Computed values

We ran r2SCAN+rVV10 on C14H14CuN8O12 (P-1) and found that its mean Bader basin volume (Cu) is 9.8 Å³, its mean Bader basin volume (C) is 9.4 Å³, its mean Bader basin volume (O) is 15.2 Å³, its mean Bader basin volume (N) is 10.1 Å³ and its mean Bader basin volume (H) is 3.7 Å³.